| Formula | Space group | Theory | Result |
|---|---|---|---|
| AlPO4 | P31 | DFT (r2SCAN) | volume of the unit cell 278.6 Å³; number of formula units Z 3 |
| V$_2$Al$_5$Fe | Cmmm, orthorhombic | DFT (PBEsol) | volume of the unit cell 225.2 Å³; number of formula units Z 2 |
| Ga$_5$AlN$_4$As$_2$ | P3m1, trigonal | DFT (r2SCAN) | volume of the unit cell 177.6 Å³; number of formula units Z 1; volume per atom 14.80 Å³ |
| LuOF | R-3m, rhombohedral | rev-vdW-DF2 | volume of the unit cell (hexagonal axes, 18 atoms) 252.7 Å³; volume per atom 14.04 Å³ |
| Ti$_3$Mn$_2$Au | P4/mmm, tetragonal | DFT (r2SCAN) | volume of the unit cell (6 atoms) 92.40 Å³; volume per atom 15.40 Å³ |
| CsPuGeSe$_4$ | P-1, triclinic | r²SCAN+rVV10 | volume of the unit cell (Z = 2) 435.3 Å³; volume per atom 31.09 Å³ |
| Cs$_2$AlF$_5$ | P4/mmm, tetragonal | WC | volume of the unit cell 164.2 Å³; number of atoms in the cell 8 |
| Ti$_2$TaCu$_3$ | P2/m, monoclinic | DFT (PBEsol) | volume of the unit cell 83.86 Å³; number of atoms in the cell 6 |
| Zn2SSe | P-4m2 | Stillinger-Weber (force field) | volume of the unit cell (4 atoms) 85.91 Å³ |
| KCu$_6$Se$_5$ | P-4m2, tetragonal | DFT (r2SCAN) | volume of the unit cell (12 atoms) 236.3 Å³ |
| Mg$_4$As$_2$BrCl | P2/m, monoclinic | SevenNet-0 (machine-learned potential) | volume of the unit cell 183.9 Å³; number of atoms in the cell 8 |
| La$_6$Sn$_3$O$_2$ | I4/mmm, tetragonal | BEEF-vdW | volume of the unit cell 653.6 Å³; number of formula units Z 2; volume per atom 29.71 Å³ |